{"compound": "melt-quenched amorphous arsenic-selenium (7 at.% As and 93 at.% Se)", "method": "r2SCAN with HSE06's shift", "remark": "a learned potential made the glass", "index of refraction at 1550 nm": 2.621}
{"compound": "melt-quenched amorphous germanium-silicon-tellurium-selenium (22 at.% Ge, 14 at.% Si, 12 at.% Te and 52 at.% Se)", "method": "r2SCAN with HSE06's shift", "remark": "a learned potential made the glass", "index of refraction at 1550 nm": 2.624}
{"compound": "melt-quenched amorphous germanium-antimony-tellurium-sulfur (24 at.% Ge, 28 at.% Sb, 26 at.% Te and 22 at.% S)", "method": "r2SCAN with HSE06's shift", "remark": "a learned potential made the glass", "index of refraction at 1550 nm": 4.346}
{"compound": "melt-quenched amorphous germanium-antimony-selenium (22 at.% Ge, 42 at.% Sb and 36 at.% Se)", "method": "r2SCAN with HSE06's shift", "remark": "a learned potential made the glass", "index of refraction at 1550 nm": 4.494}
{"compound": "melt-quenched amorphous germanium-antimony-tellurium (8 at.% Ge, 16 at.% Sb and 76 at.% Te)", "method": "r2SCAN with HSE06's shift", "remark": "a learned potential made the glass", "index of refraction at 1550 nm": 4.893}
{"compound": "melt-quenched amorphous germanium-arsenic-selenium (34 at.% Ge, 20 at.% As and 46 at.% Se)", "method": "r2SCAN with HSE06's shift", "remark": "a learned potential made the glass", "index of refraction at 1550 nm": 3.129}
{"compound": "amorphous Sb16Ge15Sn7Se62", "method": "r2SCAN with HSE06's shift", "remark": "a learned potential made the glass", "index of refraction at 1550 nm": 2.895}
{"compound": "melt-quenched amorphous germanium-arsenic-selenium (30 at.% Ge, 35 at.% As and 35 at.% Se)", "method": "r2SCAN with HSE06's shift", "remark": "a learned potential made the glass", "index of refraction at 1550 nm": 3.665}
{"compound": "amorphous Ge28Sn11Te61", "method": "r2SCAN with HSE06's shift", "remark": "a learned potential made the glass", "index of refraction at 1550 nm": 4.635}
{"compound": "melt-quenched amorphous germanium-tellurium-selenium (37 at.% Ge, 6 at.% Te and 57 at.% Se)", "method": "r2SCAN with HSE06's shift", "remark": "a learned potential made the glass", "index of refraction at 1550 nm": 2.744}
{"compound": "melt-quenched amorphous indium-tellurium-selenium (11 at.% In, 39 at.% Te and 50 at.% Se)", "method": "r2SCAN with HSE06's shift", "remark": "a learned potential made the glass", "index of refraction at 1550 nm": 3.937}
{"compound": "melt-quenched amorphous germanium-antimony-tellurium (11 at.% Ge, 12 at.% Sb and 77 at.% Te)", "method": "r2SCAN with HSE06's shift", "remark": "a learned potential made the glass", "index of refraction at 1550 nm": 4.757}